Simulation summary

Q: What does vdW-DF-cx give for AsTeCl (#186)?
A: The exfoliation energy is 24.4 meV/Å².

Q: What does r2SCAN+rVV10 give for AcCBr (C2/m)?
A: The exfoliation energy is 12.4 meV/Å².

Task: estimate the r2SCAN+rVV10 result for alpha-SnO.
Answer: exfoliation energy 30.5 meV/Å²

Q: What does r2SCAN+rVV10 give for In2Te3 (C2/m)?
A: The exfoliation energy is 13.5 meV/Å².

Q: What does rev-vdW-DF2 give for Al(OH)2F (#2)?
A: The exfoliation energy is 29.0 meV/Å².

Q: What does optB86b-vdW give for InOCl (#59)?
A: The exfoliation energy is 15.6 meV/Å², the IP of the freestanding monolayer is 7.83 eV, the net magnetic moment per unit area of a freestanding monolayer is 0 μB per nm², the calculated minimum vertical gap of the isolated monolayer minus its band gap is 0.22 eV and the calculated band gap shift of the free-standing single layer relative to the bulk is 0.31 eV.

Task: estimate the r2SCAN+rVV10 result for PbFCl-type CaHBr.
Answer: exfoliation energy 16.7 meV/Å²

Task: estimate the r2SCAN+rVV10 result for LiCdI3 (#160).
Answer: exfoliation energy 16.0 meV/Å²

Task: estimate the r2SCAN+D4 result for monoclinic NbTe2 (C2/m).
Answer: exfoliation energy 23.5 meV/Å²

Q: What does r2SCAN+rVV10 give for BeHF (P-1) (orbitals: Be F H)?
A: The exfoliation energy is 11.3 meV/Å², the Be s-orbital character of the VBM in the freestanding monolayer is 0.0 %, the monolayer VBM Be(p) fraction is 38 %, the F s-orbital character of the VBM in the freestanding monolayer is 0.0 %, the monolayer VBM F(p) fraction is 1 % and the H s-orbital character of the VBM in the freestanding monolayer is 60 %.

Task: estimate the r2SCAN+rVV10 result for 2H-MoSe2 (P63/mmc).
Answer: exfoliation energy 22.8 meV/Å²

Q: What does r2SCAN+rVV10 give for MnIBr (P2221)?
A: The exfoliation energy is 11.1 meV/Å² and the exfoliation energy without dispersion correction is 2.0 meV/Å².

Q: What does r2SCAN+rVV10 give for GdTeI (Pmmn)?
A: The exfoliation energy is 13.4 meV/Å².

Q: What does r2SCAN+rVV10 give for CsRbO (#166)?
A: The exfoliation energy is 12.0 meV/Å².

Q: What does r2SCAN+rVV10 give for CaHgI3 (#162)?
A: The exfoliation energy is 12.0 meV/Å².

Q: What does r2SCAN+rVV10 give for ZnCl2 (#166)?
A: The exfoliation energy is 13.0 meV/Å².

Q: What does r2SCAN+rVV10 give for Zr2Te4O11Cl2 (#2)?
A: The exfoliation energy is 33.5 meV/Å².

Task: estimate the optB86b-vdW result for ZrH2I2 (#12).
Answer: exfoliation energy 16.7 meV/Å²

Task: estimate the r2SCAN+D4 result for AlGeSe (#166).
Answer: exfoliation energy 12.0 meV/Å²

Q: What does r2SCAN+rVV10 give for Be2(BH4)F3 (#4) (orbitals: B Be F H)?
A: The exfoliation energy is 9.1 meV/Å², the B s-orbital character of the VBM in the freestanding monolayer is 0.0 %, the monolayer VBM B(p) fraction is 52 %, the Be s-orbital character of the VBM in the freestanding monolayer is 0.0 %, the monolayer VBM Be(p) fraction is 0.0 % and the F s-orbital character of the VBM in the freestanding monolayer is 0.0 %.

Q: What does r2SCAN+rVV10 give for InSI (#59)?
A: The exfoliation energy is 13.2 meV/Å².

Q: What does rev-vdW-DF2 give for As2Te3 (Cm)?
A: The exfoliation energy is 24.5 meV/Å².

Q: What does r2SCAN+rVV10 give for HfTe5 (#63)?
A: The exfoliation energy is 16.5 meV/Å², the IP of the freestanding monolayer is 4.44 eV, the net magnetic moment per unit area of a freestanding monolayer is 0 μB per nm², the calculated band gap shift of the free-standing single layer relative to the bulk is 0.00 eV and the vacuum level difference across the freestanding monolayer is 0.00 eV.

Q: What does r2SCAN+rVV10 give for Pb3(CO3)2F2 (C2)?
A: The exfoliation energy is 30.3 meV/Å².

Task: estimate the r2SCAN+D4 result for orthorhombic GeS.
Answer: exfoliation energy 26.8 meV/Å²

Q: What does vdW-DF3-opt2 give for 1T-TiS2 (P-3m1)?
A: The exfoliation energy is 26.0 meV/Å².

Q: What does r2SCAN+rVV10 give for VI2Br (#12)?
A: The exfoliation energy is 13.0 meV/Å², the IP of the freestanding monolayer is 6.06 eV, the net magnetic moment per unit area of a freestanding monolayer is 10.0 μB per nm², the calculated minimum vertical gap of the isolated monolayer minus its band gap is 0.05 eV and the calculated band gap shift of the free-standing single layer relative to the bulk is 0.24 eV.

Q: What does r2SCAN+rVV10 give for PdRhSe2I2 (#12)?
A: The exfoliation energy is 14.8 meV/Å².

Q: What does r2SCAN+rVV10 give for HfTe3 (P21/m)?
A: The exfoliation energy is 23.6 meV/Å², the IP of the freestanding monolayer is 5.11 eV, the net magnetic moment per unit area of a freestanding monolayer is 0 μB per nm², the calculated band gap shift of the free-standing single layer relative to the bulk is 0.00 eV and the vacuum level difference across the freestanding monolayer is 0.00 eV.

Task: estimate the r2SCAN+rVV10 result for LiClO4 (#11).
Answer: exfoliation energy 13.1 meV/Å²

Task: estimate the optB86b-vdW result for LuOBr (#129).
Answer: exfoliation energy 19.5 meV/Å²

Q: What does r2SCAN+D4 give for AuOBr (#14)?
A: The exfoliation energy is 18.2 meV/Å² and the electron affinity (EA) of the free-standing layer is 6.60 eV.